When Ti2Ni in Fd-3m (elements: metals) is calculated with LDA, the energy of the cheapest swap of two unlike atoms is 0.38 eV. We ran PBEsol on BaGeN2 in Cmce (elements: metals) and found that its energy of the cheapest swap of two unlike atoms is 6.78 eV.